First-principles data

With DFT (r2SCAN), we obtain for ordered PbSi<sub>0.6</sub>Ge<sub>0.4</sub> [Cm, #8] a cell volume V of 606.6 Å³ and a number of atoms in the cell of 20.
Calculations on LiLuO<sub>2</sub> [P6<sub>3</sub>/mmc, #194] with optB88-vdW+U yield a cell volume V (8 atoms) of 115.2 Å³.
With DFT (PBE), we obtain for scheelite-type AgTcO4 [I41/a] a unit cell volume of 350.9 Å³ and a number of formula units Z of 4.
Calculations on Ni2ZrSn [Fm-3m] with AM05 yield a cell volume of 240.8 Å³, a number of atoms in the cell of 16 and a volume per atom of 15.05 Å³.
With DFT (r2SCAN), we obtain for H<sub>3</sub>Li<sub>2</sub>Pd [R-3m, #166] a conventional cell volume (hexagonal axes, 18 atoms) of 154.4 Å³.
Calculations on Li<sub>2</sub>PbRbSe<sub>4</sub> [I4mm, #107] with PET-OMat-S (machine-learned potential) yield a volume of the conventional unit cell of 403.0 Å³ and a number of atoms in the cell of 16.
Calculations on C<sub>6</sub>NbSc<sub>3</sub>Ta<sub>2</sub> [C2/m, #12] with DFT (PBEsol) yield a volume of the conventional unit cell (Z = 2) of 274.7 Å³.
Calculations on NaTlBa2Br6 [R3] with PET-OMat-S (machine-learned potential) yield a volume of the unit cell (hexagonal axes, Z = 3) of 1247 Å³.
Calculations on Nb<sub>2</sub>W<sub>5</sub> [R-3m, #166] with PET-MAD-S 1.6 (machine-learned potential) yield a unit-cell volume (hexagonal axes) of 347.0 Å³ and a number of atoms in the cell of 21.
Calculations on Lu<sub>2</sub>O<sub>7</sub>Pd<sub>2</sub> [Fd-3m, #227] with DFT (r2SCAN) yield a unit cell volume (88 atoms) of 1010 Å³ and a volume per atom of 11.48 Å³.
With DFT (LDA), we obtain for C<sub>3</sub>GeNb<sub>3</sub>Sn [Amm2, #38] a cell volume of 257.7 Å³ and a number of formula units Z of 2.
Calculations on F<sub>3</sub>MnNa [P1, #1] with DFT (r2SCAN) yield a volume of the unit cell of 393.9 Å³, a number of atoms in the cell of 30 and a volume per atom of 13.13 Å³.
With DFT (r2SCAN), we obtain for CeCu2Si2 [I4/mmm] a cell volume of 161.2 Å³, a number of atoms in the cell of 10 and a volume per atom of 16.12 Å³.
With DFT (r2SCAN), we obtain for Au<sub>2</sub>CdGeSe<sub>2</sub>Te<sub>2</sub> [Fmm2, #42] a volume of the unit cell (32 atoms) of 921.9 Å³.
With r2SCAN+rVV10, we obtain for AgAsInO<sub>5</sub> [C2/m, #12] a cell volume V of 449.9 Å³, a number of formula units Z of 4 and a volume per atom of 14.06 Å³.
With DFT (PBE), we obtain for AuNa<sub>2</sub> [I4/mmm, #139] a cell volume V of 146.6 Å³ and a number of atoms in the cell of 6.
Calculations on ISbSe [Pnma, #62] with r2SCAN+D4 yield a cell volume (Z = 4) of 390.0 Å³.
With rigid-ion Morse (force field), we obtain for SnGeSi4O12 [C2] a cell volume V of 509.3 Å³ and a number of formula units Z of 2.
Calculations on CeClS [Pbca, #61] with r2SCAN+rVV10 yield a conventional cell volume (24 atoms) of 643.0 Å³.
With r2SCAN+rVV10, we obtain for CsBaUSe4 [Cmcm] a unit-cell volume of 991.2 Å³, a number of atoms in the cell of 28 and a volume per atom of 35.40 Å³.
With r2SCAN+rVV10, we obtain for LiIn2Se3I [Cm] a volume of the unit cell of 415.1 Å³, a number of atoms in the cell of 14 and a volume per atom of 29.65 Å³.
Calculations on ordered Sn<sub>0.25</sub>Ge<sub>0.625</sub>Si<sub>0.125</sub> [P3m1, #156] with GFN1-xTB (tight binding) yield a unit cell volume of 207.7 Å³ and a number of atoms in the cell of 8.
With DFT (LDA), we obtain for AgCu<sub>4</sub>Li<sub>5</sub> [Cmmm, #65] a cell volume V (20 atoms) of 251.8 Å³.
Calculations on LiSbZn [F-43m, #216] with DFT (r2SCAN) yield a conventional cell volume (Z = 4) of 255.4 Å³ and a volume per atom of 21.28 Å³.